compound & space group & functional & density [g/cm³] & mean distance to the nearest neighbour [Å] & lattice constant a [Å] & lattice constant c [Å] & mean distance from the K site to its 10 nearest neighbours [Å] & measured \\
\hline
KHS & I4mm, #107 & r²SCAN & 1.583 & 1.853 & 4.532 & 7.369 & 3.224 & KHS (rhombohedral, R-3m): density = 1.69 g/cm³ (directly measured, not from X-rays) \\